We ran HSE06+D3 on monoclinic Pb7CdTi12O32 (Cm) and found that its total magnetic moment is 0.00 μB per formula unit.
We ran mTASK on orthorhombic Mn3Sn2 (Pnma) and found that its net moment m per formula unit is 10.66 Bohr magnetons.
We ran rev-vdW-DF2 on hexagonal InTaS2 (P-6m2) and found that its total spin moment is 0.00 μB per formula unit.
We ran DFT-r2SCAN on tetragonal FeRh4PtGa2 (P4/mmm) (remark: another spin order may be lower) and found that its total magnetic moment per formula unit is 5.03 μB.
We ran DFT-r2SCAN on orthorhombic NaCuPaS3 (Cmcm) and found that its magnetic moment is 0.00 μB per formula unit.
We ran DFT (LDA) on rhombohedral FeAg (R-3m) (remark: another spin order may be lower) and found that its magnetic moment is 2.76 μB per formula unit.
We ran r2SCANh on rhombohedral NaLaFe6Pt2Sb24 (R-3) and found that its net moment per formula unit is 0.00 μB.
We ran DFT-r2SCAN on orthorhombic ZnIn3SnP5 (C222) and found that its net moment per formula unit is 0.00 μB.